Calculated properties

compound; symmetry; method; result
NaBiTe2; R-3m, No. 166; PW91; "unit cell volume (hexagonal axes) 403.8 Å³; number of formula units Z 3"
TlSe-type thallium indium ditelluride; -; r²SCAN; "cell volume V (16 atoms) 545.8 Å³; volume per atom 34.11 Å³"
NdCo4B; P6/mmm; r²SCAN; "unit cell volume (Z = 2) 153.1 Å³; volume per atom 12.76 Å³"
Sr2HfZrO6; Amm2, No. 38; rVV10; "unit cell volume 290.6 Å³; number of atoms in the cell 20"
La5Pb3C; P63/mcm, No. 193; PET-OMat-S (machine-learned potential); cell volume (Z = 2) 563.5 Å³
K2Ti5O11; C2/m; r²SCAN+U; "unit cell volume 991.4 Å³; number of atoms in the cell 72; volume per atom 13.77 Å³"
TaNBr2; P21/m, No. 11; HSE06; "cell volume 277.9 Å³; number of atoms in the cell 8"
Cu3Cl2Br; I4/mmm; PBE; unit cell volume (Z = 2) 217.7 Å³
Sr5Al6; P-6m2, No. 187; r²SCAN; conventional cell volume (11 atoms) 318.4 Å³
Cs6Ag3AuI2; C2, No. 5; PBEsol; unit cell volume (24 atoms) 1251 Å³
PbTiO4; I41md; HSE06; unit cell volume (Z = 4) 287.5 Å³
Li2InAlSeS3; Cm, No. 8; r²SCAN+D3(BJ)-ATM; "unit cell volume 343.9 Å³; number of formula units Z 2"